Crystal  Space group  Functional  Result
niobium tungsten boride NbWB₂  Amm2  DFT (r2SCAN)  energy above the convex hull 0.0 meV atom⁻¹; E_coh per atom 7.33 eV/atom; total density of states (TDOS) at EF 0.36 per eV per atom; Sommerfeld parameter γ from the bare DOS at EF 3.40 mJ/(mol K²); ρ 11.44 g/cc; SOC-corrected formation energy -0.622 eV/atom
BaCu2MnBr8  C2/m  r2SCAN+U+rVV10  energy above the convex hull 103 meV atom⁻¹; total density of states (TDOS) at EF 0.15 per eV per atom; Sommerfeld parameter γ from the bare DOS at EF 4.2 mJ/(mol K²); ρ 4.45 g/cc
YRhZn  Cmcm  DFT (r2SCAN)  energy above the convex hull 16 meV atom⁻¹; E_coh per atom 4.41 eV/atom; total density of states (TDOS) at EF 0.51 per eV per atom; Sommerfeld parameter γ from the bare DOS at EF 3.60 mJ/(mol K²); ρ 7.59 g/cc
Hf2NbCo2  Immm  DFT (r2SCAN)  energy above the convex hull 165 meV atom⁻¹; E_coh per atom 5.89 eV/atom; total density of states (TDOS) at EF 0.82 per eV per atom; Sommerfeld parameter γ from the bare DOS at EF 9.65 mJ/(mol K²); ρ 11.48 g/cc; SOC-corrected formation energy -0.171 eV/atom